First-principles data

AgBiSiSe4 in I-4
functional: PBEsol
remark: doubtful: the cell is unstable against strain in DFT
elastic stiffness c11: 49.25 GPa
elastic stiffness c12: 36.43 GPa
elastic stiffness c13: 21.86 GPa
elastic stiffness c33: 32.52 GPa
elastic stiffness c44: -8.20 GPa

In(001)/AlN(11$\bar{2}$0) interface
functional: r²SCAN+rVV10
remark: this method failed a lab check: work of separation
W$_{sep}$: 1.05 J/m²